{"compound": "C7H3NO5W", "space_group": "P21/c, no. 14", "method": "r2SCAN+rVV10", "n(N 2p) per atom summed over filled states": 3.6, "occupied N 2p band center relative to the valence band maximum [eV]": -4.86, "n(H 1s) per atom summed over filled states": 0.6, "occupied H 1s band center relative to the valence band maximum [eV]": -6.27}
{"compound": "HfTaPdSb3", "space_group": "I212121", "method": "PBEsol", "remark": "doubtful", "energy relative to the composition-weighted average of Ta2PdSb3 and Hf2PdSb3 in their P-4m2 forms [meV/atom]": 8.751}
{"compound": "MoPu2Ba3O9", "space_group": "Pc, no. 7", "method": "r2SCAN+U", "n(Mo 4d) per atom summed over filled states": 3.7, "occupied Mo 4d band center relative to the valence band maximum [eV]": -3.69, "n(O 2p) per atom summed over filled states": 4.9, "occupied O 2p band center relative to the valence band maximum [eV]": -3.30}
{"compound": "BiPbSr2P", "space_group": "P21/m, no. 11", "method": "r2SCAN+rVV10", "enthalpy of formation [eV atom⁻¹]": -0.9}
{"compound": "a-Si0.51Ca0.39B0.1O1.174N0.258", "method": "r2SCAN+rVV10", "remark": "a learned potential made the glass", "specific heat capacity in the harmonic approximation at 500 K [kJ/(kg K)]": 0.928, "specific heat capacity in the harmonic approximation at 600 K [kJ/(kg K)]": 0.979}
{"compound": "AlCa3N3", "space_group": "P21/c, no. 14", "system": "T = 300 K", "method": "r2SCAN", "100 × F_cubic/F_harmonic at classical thermal displacements": 14, "four-phonon percentage of the total scattering rate of heat-carrying phonons": 10, "off-diagonal contribution to lattice thermal conductivity in percent": 21}
{"compound": "B27 TiSi", "method": "r2SCAN", "mean atoms-in-molecules (AIM) basin volume for Ti [Å³]": 10.6, "mean atoms-in-molecules (AIM) basin volume for Si [Å³]": 18.9}
{"compound": "CoCu2SeO6", "space_group": "C2/c, no. 15", "method": "r2SCAN+U", "n(O 2p) per atom summed over filled states": 4.9, "occupied O 2p band center relative to the valence band maximum [eV]": -3.64}